{"formula": "Ca2MnOsO6", "sg": "I4/m, no. 87", "xc": "PBE+U", "remark": "another spin order may be lower", "net moment per formula unit [μB]": 3.0}
{"formula": "La5Sb3", "sg": "P63/mcm, no. 193", "xc": "DFT-r2SCAN", "remark": "the magnetic order is undecided", "net moment per formula unit [μB]": 1.73}
{"formula": "rhombohedral perovskite LaMnO3", "xc": "r²SCAN+U", "net moment per formula unit [μB]": 4.0}
{"formula": "ScBe3AlC3", "sg": "P21/m, no. 11", "xc": "DFT-r2SCAN", "net moment per formula unit [μB]": 0.00}
{"formula": "CuFeCoSn2", "sg": "Pmma, no. 51", "xc": "DFT-PBEsol", "remark": "another spin order may be lower", "net moment per formula unit [μB]": 1.27}
{"formula": "TiVO4", "sg": "Cm, no. 8", "xc": "PW91", "net moment per formula unit [μB]": 1.00}
{"formula": "InCrHf2Se6", "sg": "R-3, no. 148", "xc": "DFT-r2SCAN", "remark": "the magnetic order is undecided", "net moment per formula unit [μB]": 3.0}
{"formula": "U2RhC2", "sg": "I4/mmm, no. 139", "xc": "DFT-r2SCAN", "net moment per formula unit [μB]": 2.71}
{"formula": "RbScW2O8", "sg": "P-3m1, no. 164", "xc": "DFT-r2SCAN", "net moment per formula unit [μB]": 0.00}
{"formula": "RhPd4Ni4", "sg": "I4/mmm", "xc": "WC", "net moment per formula unit [μB]": 5.55}
{"formula": "Li2MnRuO6", "sg": "C2, no. 5", "xc": "r²SCAN+U", "net moment per formula unit [μB]": 0.00}
{"formula": "Ti3Pt2Au2C2", "sg": "R-3m", "xc": "DFT-r2SCAN", "net moment per formula unit [μB]": 0.00}